DFT results

| Compound | Symmetry | System | Functional | Result |
|---|---|---|---|---|
| AlSc<sub>6</sub>Sn | P4/mmm, #123 | - | PET-OMAD-S (machine-learned potential) | lowest optical phonon at the zone centre (negative if imaginary) 109.9 cm⁻¹ |
| Co2HfSi2 | I4/mmm | +2% biaxial strain in the (110) plane, other dimensions held | DFT-PBEsol | lowest optical phonon at the zone centre (negative if imaginary) 124.1 cm⁻¹ |
| Hg7Se6Te | R3m | at 1.5 GPa | Stillinger-Weber (force field) | lowest optical phonon at the zone centre (negative if imaginary) 18.12 cm⁻¹ |
| As<sub>2</sub>Ba<sub>3</sub>N<sub>8</sub>O<sub>6</sub>P<sub>4</sub> | P-1, #2 | uniaxially strained by +2.4% along [001] | DFT-PBEsol | lowest optical phonon at the zone centre (negative if imaginary) 52.15 cm⁻¹; mean electronic relative permittivity 4.032; long-wavelength refractive index (mean over directions) 2.008 |
| AgCNS | Pnnm | +0.75% biaxial strain in the (001) plane | hybrid DFT (HSE06) | lowest optical phonon at the zone centre (negative if imaginary) 17.67 cm⁻¹ |
| HfRuCoAl | F-43m | - | hybrid DFT (HSE06) | lowest optical phonon at the zone centre (negative if imaginary) 207.7 cm⁻¹ |
| Al<sub>4</sub>CuInO<sub>8</sub> | R3m, #160 | - | HSEsol | lowest optical phonon at the zone centre (negative if imaginary) 103.2 cm⁻¹ |
| BAl3P2As2 | Pmm2 | - | DFT-PBEsol | lowest optical phonon at the zone centre (negative if imaginary) 70.69 cm⁻¹ |
| Ga<sub>5</sub>InSb<sub>6</sub> | P3m1, #156 | -2% biaxial strain parallel to (10-10) | DFT-PBEsol | lowest optical phonon at the zone centre (negative if imaginary) 23.80 cm⁻¹ |
| orthorhombic lanthanum tantalate | - | (100) plane strained biaxially by +3%, remaining dimensions unchanged | DFT (r2SCAN) | lowest optical phonon at the zone centre (negative if imaginary) 57.82 cm⁻¹ |
| La2O | P63mc | - | hybrid DFT (HSE06) | lowest optical phonon at the zone centre (negative if imaginary) 13.42 cm⁻¹ |
| Zn2SSe | I-42d | - | hybrid DFT (HSE06) | lowest optical phonon at the zone centre (negative if imaginary) 80.37 cm⁻¹ |
| Al<sub>2</sub>BiIn<sub>2</sub>P<sub>3</sub> | Amm2, #38 | - | DFT (r2SCAN) | lowest optical phonon at the zone centre (negative if imaginary) 40.90 cm⁻¹; mean lattice thermal conductivity at 300 K 12.44 W/(m K); mean lattice thermal conductivity at 300 K with a single isotope of each element 12.45 W/(m K) |
| CaMgO<sub>6</sub>Pt<sub>2</sub> | R3, #146 | - | DFT-PBEsol | lowest optical phonon at the zone centre (negative if imaginary) 170.6 cm⁻¹ |
| Al<sub>2</sub>AsInP<sub>2</sub> | I-4m2, #119 | - | DFT (r2SCAN) | lowest optical phonon at the zone centre (negative if imaginary) 83.81 cm⁻¹; mean lattice thermal conductivity at 300 K 31.46 W/(m K); lattice thermal conductivity across the c axis at 300 K 36.64 W/(m K); mean lattice thermal conductivity at 300 K with a single isotope of each element 31.55 W/(m K) |
| Br<sub>2</sub>ClRb<sub>3</sub> | P-3m1, #164 | lattice fixed to that of Cs<sub>3</sub>ClBr<sub>2</sub> | DFT (r2SCAN) | lowest optical phonon at the zone centre (negative if imaginary) 31.37 cm⁻¹ |